Calculated properties

According to HSE06 hybrid DFT, Mg4Cd4S2AsTe5 (C2) (far pair) has a calculated widest DOS gap near the Fermi level EF of 1.057 eV, a calculated energy gap between occupied and unoccupied states of 0.514 eV, a total magnetic moment per cell of 2 μ_B and a maximum local spin moment of 0.335 μ_B.